Simulation summary

monoclinic InAlP2 (space group Cm) by PBEsol -> conventional cell volume 363.9 Å³, number of atoms in the cell 16
tetragonal Ru8CuAl7 (space group I4/mmm) by PET-OMat-S (machine-learned potential) -> conventional cell volume (Z = 2) 431.0 Å³, volume per atom 13.47 Å³
orthorhombic HfZr3Se8 (space group Cmmm) by PBEsol -> conventional cell volume 549.3 Å³, number of atoms in the cell 24
orthorhombic MgIrRuMnC (space group Pmmm) by OFR2 (remark: not the ground state) -> conventional cell volume 64.63 Å³, number of formula units Z 1, volume per atom 12.93 Å³
tetragonal Mn4VFeGe2N2 (space group I422) by r2SCAN (remark: doubtful) -> conventional cell volume (20 atoms) 240.8 Å³
monoclinic In4Al2NP5 (space group Pm) by MACE-MPA-0 (machine-learned potential) -> conventional cell volume (12 atoms) 269.2 Å³
hexagonal WNiP2 (space group P6_3/mmc) by r2SCAN -> conventional cell volume (8 atoms) 107.4 Å³, volume per atom 13.43 Å³
cubic NiIn2 (space group Fm-3m) by PBEsol -> conventional cell volume 230.3 Å³, number of formula units Z 4
Sr4SnGeO8 (space group C2/m) by rigid-ion Morse (force field) -> conventional cell volume (28 atoms) 392.5 Å³, volume per atom 14.02 Å³
orthorhombic Ga2GeO5 (space group Pnnm) by r2SCAN -> conventional cell volume (32 atoms) 393.0 Å³
Pt4CuAl3 (space group Pmmm) by MACE-MPA-0 (machine-learned potential) -> conventional cell volume 114.3 Å³, number of atoms in the cell 8
rhombohedral Al2AsSb (space group R3m) by PET-OMat-S (machine-learned potential) -> conventional cell volume (hexagonal axes) 321.7 Å³, number of atoms in the cell 12
orthorhombic TiW (space group Cmmm) by MACE-MPA-0 (machine-learned potential) -> conventional cell volume 64.29 Å³, number of atoms in the cell 4
monoclinic lead selenite (space group P2_1/m) by r2SCAN -> conventional cell volume (Z = 2) 159.8 Å³
monoclinic AuGaTe2 (space group Cm) by PBEsol -> conventional cell volume (8 atoms) 241.2 Å³
HZO (space group P-4m2) by PET-OMAD-S (machine-learned potential) -> conventional cell volume (6 atoms) 65.85 Å³, volume per atom 10.97 Å³
rhombohedral Au2GeSb (space group R-3m) by MS-B86bl -> conventional cell volume (hexagonal axes) 249.2 Å³, number of formula units Z 3
trigonal Hg3SSeTe (space group P3m1) by PET-OMat-S+D3(BJ) (machine-learned potential) -> conventional cell volume (12 atoms) 361.3 Å³, volume per atom 30.11 Å³
CdBrCl (space group R3m) by HSE06+D3 -> conventional cell volume (hexagonal axes) 238.0 Å³, number of formula units Z 3, volume per atom 26.44 Å³
B1 indium phosphide by PET-OMat-S (machine-learned potential) -> conventional cell volume (8 atoms) 169.7 Å³
tetragonal IrAl4Ge (space group I4/mcm) by r2SCAN -> conventional cell volume 400.6 Å³, number of formula units Z 4, volume per atom 16.69 Å³
monoclinic ScZr4N5 (space group C2/m) by r2SCAN -> conventional cell volume 238.2 Å³, number of atoms in the cell 20
B2 uranium arsenide by HSE06 -> conventional cell volume 43.93 Å³, number of atoms in the cell 2
cubic Sc3CdC (space group Pm-3m) by r2SCAN -> conventional cell volume 94.35 Å³, number of formula units Z 1, volume per atom 18.87 Å³
orthorhombic BaCaAl4Se4Te4 (space group C222) by HSE06 -> conventional cell volume 864.2 Å³, number of formula units Z 2
tetragonal LaPd2As2 (space group I4/mmm) by rev-vdW-DF2 -> conventional cell volume 195.3 Å³, number of atoms in the cell 10
trigonal Al3NPAs (space group P3m1) by PET-OMAD-S (machine-learned potential) -> conventional cell volume 105.2 Å³, number of formula units Z 1, volume per atom 17.54 Å³
Tl2CoCl4 (space group P21/m) by r2SCAN+U+rVV10 -> conventional cell volume 388.9 Å³, number of atoms in the cell 14, volume per atom 27.78 Å³
SnSiGe2 (space group P3m1) by PET-OMat-S (machine-learned potential) -> conventional cell volume 103.5 Å³, number of formula units Z 1
MgB2H6 (space group R-3) by r2SCAN -> conventional cell volume (hexagonal axes, Z = 3) 232.5 Å³
monoclinic Co2GeSi (space group P2_1) by PBE -> conventional cell volume 93.23 Å³, number of atoms in the cell 8, volume per atom 11.65 Å³
orthorhombic Sn3SiO8 (space group Cmmm) by PBE -> conventional cell volume (24 atoms) 271.1 Å³